Computed values

Y2ZnIn3 (space group Pmm2) | DFT (r2SCAN) | bare intraband plasma frequency ħω_p 4.20 eV | smallest principal value of unscreened ħω_p 3.73 eV | lowest plasmon frequency 12.89 eV | absorptance averaged over the solar spectrum in the opaque limit 44 % | light transmittance τv of a 10 nm layer 19 % | energy width ΔE of the hyperbolic window 0.00 eV
tetragonal ordered Mg0.8Zn0.2Ag (space group P4/mmm) | DFT (r2SCAN) | orbital-resolved DOS at EF for Ag 4d (eV⁻¹ per Ag atom) 0.027 | orbital-resolved DOS at EF for Zn 3d (eV⁻¹ per Zn atom) 0.004
pinchite (Cl2Hg5O4), (110) slab, terminated by Cl over a half-occupied layer of Hg, 2 O, Hg and Hg3O2, from the bulk band edges | DFT (r2SCAN) | surface electron affinity χ 6.8 eV
monoclinic Yb(CH3ON)2(HCO2)3 (space group C2) | r2SCAN shifted to the HSE06 gap | principal refractive index at 589 nm (33° from a) 1.55 | n(589 nm) at 52° from c 1.57 | b-axis refractive index at 589 nm 1.58
rhombohedral Ti-Ni compound Ti2Ni5 (space group R-3m) | MACE-MPA-0 (machine-learned potential) | mean atomic volume 12 Å³/atom
CuIn2AsTe2 (space group I-4m2) | HSE06 + spin-orbit coupling | intrinsic carrier concentration ni at T = 300 K 2.8e+14 cm^-3 | intrinsic carrier concentration ni at T = 600 K 7.4e+16 cm^-3 | intrinsic carrier concentration ni at T = 900 K 6.8e+17 cm^-3
hexagonal Y-Ni-Al compound YNiAl (space group P-62m) | DFT (r2SCAN) | mean atomic volume 18 Å³/atom
trigonal hafnium titanium indium carbide HfTiInC (space group P-3m1) | DFT (r2SCAN) | L* 77 | colour parameter a* -2 | yellowness (b*) 5 | CIELAB chroma C* 6